DFT results

AgCoCu₄Sn₂ in #25, -2% biaxial strain in the (010) plane by DFT-PBEsol → theoretical band gap 0.00 eV
Cu₅Si in #65 by DFT-r2SCAN → rms displacement along one axis at 0 K (Cu) 0.043 Å, rms displacement along one axis at 0 K (Si) 0.051 Å
La2NBr2F in Ibam by r2SCAN + spin-orbit coupling → valence spin splitting 0.00 meV, valence spin splitting coefficient α 0.00 eV Å, conduction spin splitting 0.00 meV, conduction spin splitting coefficient α 0.00 eV Å
HfZr2Se6 in P-31m by rVV10 → volume 25.9 Å³/atom
Pd₂Y₂Zn₁₅ in #166 by DFT-r2SCAN → colour CIELAB (L*) 80, colour CIELAB (a*) 5, colour CIELAB (b*) 1, colour CIELAB (C*) 5
Ce₂Li₂O₂SeTe in #99 by DFT-r2SCAN → energy of formation -2.53 eV/atom
AgCdCuGeSe₄ in #82 by Boltzmann equation in r2SCAN → ratio of the best direction's lattice thermal conductivity to the worst's at 300 K by the Boltzmann equation in r2SCAN 1.15, lattice thermal conductivity in its worst direction at 300 K by the Boltzmann equation in r2SCAN 1.17 W/(m K), mean width of the phonons, as a share of their frequency, in r2SCAN at 300 K 4.6 %, mean lattice thermal conductivity at 300 K by the Boltzmann equation in r2SCAN 1.29 W/(m K)
alpha-O₈P₂Sr₃, F_O defect, site 6c at 0 0 0.33, in the growth that favours it most by r2SCAN with HSE06 band edges (remark: further charges may be stable) → formation energy with Fermi level at valence band top (charge +1) -2.14 eV, formation energy with Fermi level at valence band top (charge 0) 3.36 eV, formation energy with Fermi level at valence band top (charge -1) 7.74 eV
MoO₈P₂ in #18 by r2SCAN+rVV10 and r2SCAN → strongest infrared line 1058 cm-1, strongest infrared line's intensity 2338 km/mol, total infrared intensity 9284 km/mol, highest polar longitudinal frequency 1363 cm-1
La₃O₁₂Y₅ in #1 by r2SCAN shifted to the HSE06 gap → onset of direct absorption at 1 per μm 5.25 eV, theoretical onset above band gap 0.21 eV, onset of direct absorption at 10 per μm 6.03 eV, direct absorption at 589 nm 0.00 per μm, efficiency of an ideal solar cell 0.5 μm thick by direct absorption 0.0 %
Ag₂SbTe₅ in #2 by r2SCAN+rVV10 → volume 28.9 Å³/atom
GaMgRh in #189 by DFT-r2SCAN → states at the Fermi level 0.35 per eV per atom
Ba2Pd3Sn4Ge in P-4m2 by DFT-r2SCAN → field gradient Vzz (Ba) -4.44 ×10²¹ V/m², field gradient's asymmetry (Ba) 0.50, quadrupole coupling size (Ba) 25.3 MHz, highest NQR line (Ba) 13.2 MHz, field gradient Vzz (Ge) -11.6 ×10²¹ V/m², field gradient's asymmetry (Ge) 0.00
Mg₃O₄V in #65, Va_Mg⁰ defect, site 4f at 0.25 0.25 0.5, Mg-rich by r2SCAN+U → change of net moment 2 μB
Pt₅Si in #189 by DFT-PBEsol → density 18.94 g/cm³, mean distance to the nearest neighbour 2.731 Å, lattice constant a 4.749 Å, lattice constant c 4.506 Å, mean distance from the Pt site to its 12 nearest neighbours 2.748 Å
O₆Ra₅Sr in #12 by DFT-r2SCAN → energy above hull 24 meV/atom, cohesive energy 4.76 eV/atom, density 8.12 g/cm³, formation energy with spin-orbit coupling -2.582 eV/atom
Co₂FeW in #123 by DFT-r2SCAN → elastic constant (C11) 324 GPa, elastic constant (C12) 248 GPa, elastic constant (C13) 194 GPa, elastic constant (C33) 451 GPa, elastic constant (C44) 183 GPa, elastic constant (C66) 210 GPa
IrTeY₂ in #160 by r2SCAN+rVV10 → unscreened plasma energy of free electrons 3.27 eV, least unscreened plasma energy over polarisations 3.08 eV, lowest plasmon 0.71 eV, interband onset 0.75 eV, width of clear window above plasmon 0.04 eV, sunlight absorbed by an opaque piece 59 %
Se₃SrZr in #62 by HSE06 + spin-orbit coupling → undoped Seebeck coefficient (600 K) 51 μV/K, undoped Seebeck coefficient (900 K) 15 μV/K
Ba2MgP2 in Ibam by r2SCAN + spin-orbit coupling (remark: The undoped crystal's own electrons and holes change the coefficient by 10 μV/K or more up to 10¹⁸ per cm³ at 900 K, and the second set's often at heavier doping and lower temperature too. Those values hang on the gap, and on giving electrons and holes the same relaxation time. r2SCAN usually makes a gap too narrow. HSE06 gives these bands a gap of 1.27 eV) → undoped Seebeck coefficient with scattering by density of states (600 K) -399 μV/K, undoped Seebeck coefficient with scattering by density of states (900 K) -372 μV/K
B₂CoO₁₆S₄ in #14 by r2SCAN+U → mean Bader charge (Co) 1.58 e, mean Bader charge (B) 2.46 e, mean Bader charge (S) 4.10 e, mean Bader charge (O) -1.43 e
O₁₁PbTa₄ in #155 by r2SCAN shifted to the HSE06 gap → onset of direct absorption at 1 per μm 4.59 eV, theoretical onset above band gap 0.04 eV, onset of direct absorption at 10 per μm 4.86 eV, direct absorption at 589 nm 0.00 per μm, efficiency of an ideal solar cell 0.5 μm thick by direct absorption 0.0 %
FeSi4As4 in P1 by DFT-r2SCAN → mean longitudinal polar phonon 45 meV
V2Co3RhGa2 in Pn-3m by DFT-r2SCAN → bulk modulus 211 GPa
Br₁₂Pr₇Si in #148 by r2SCAN+rVV10 → states at the Fermi level per eV per atom of its element (Pr 5d) 1.00, states at the Fermi level per eV per atom of its element (Si 3p) 0.024, states at the Fermi level per eV per atom of its element (Br 4p) 0.050
amorphous Ta72Hf15Zr13 oxide by r2SCAN+rVV10 (remark: a learned potential made the glass; this method failed its lab check; its conductivities tend to be low) → Allen-Feldman thermal conductivity (100 K) 0.375 W/(m K), Allen-Feldman thermal conductivity (150 K) 0.509 W/(m K), Allen-Feldman thermal conductivity (200 K) 0.606 W/(m K), Allen-Feldman thermal conductivity (250 K) 0.678 W/(m K), Allen-Feldman thermal conductivity (400 K) 0.799 W/(m K), Allen-Feldman thermal conductivity (500 K) 0.840 W/(m K)
As₂S₅ in #43, Te_S defect (next to 2 As), 3.33% Te by DD-RSH-CAM+SOC → theoretical widest gap near the Fermi level 3.659 eV, theoretical gap between filled and empty levels 3.659 eV; vs lab value: undoped As2S5 (amorphous): optical gap = 2.2 eV (optical absorption edge)
orthorhombic P₂Si in #62, at 600 K by r2SCAN+rVV10 → median free path (heat carriers) 63 nm, median speed (heat carriers) 3.3 km/s, median lifetime (heat carriers) 17 ps
Sc2Ga4O9 in P63cm by DFT-r2SCAN → net moment 0.00 μB/atom
BaCo₂F₆ in #162, +0.8% uniaxial strain along [11-20] by PBEsol+U → largest spin moment on one atom 2.773 μB
Ag₄AlFe₂InO₈ in #12 by DFT-r2SCAN → bulk modulus 147 GPa
Cs3NaPu2Cl9 in P-3m1 by r2SCAN+rVV10 → sizes of spin moments (with spin-orbit coupling, Pu) 4.87 μB